DFT results

A15 IrTi3 by r2SCAN+D3 => spin magnetic moment μS on the titanium atom 0.33 μB